Compound & Space group & Case & Theory & Band gap by G0W0 from r2SCAN with spin-orbit coupling [eV] & Splitting of the conduction edge between the spins by G0W0 from r2SCAN with spin-orbit coupling [eV] & Margin from the conduction edge up to the lowest empty d level by G0W0 from r2SCAN with spin-orbit coupling [eV] \\
\hline
spinel CaMn$_{2}$O$_{4}$ & I4$_{1}$/amd & start: r²SCAN & spin-polarised G₀W₀@r²SCAN (with PBEsol+U's spin-orbit coupling added) & 2.95 & 0.00 & 0.00 \\
MnB$_{2}$O$_{4}$ & I-4 & start: r²SCAN & spin-polarised G₀W₀@r²SCAN (with PBEsol+U's spin-orbit coupling added) & 6.84 & 0.00 & 0.00 \\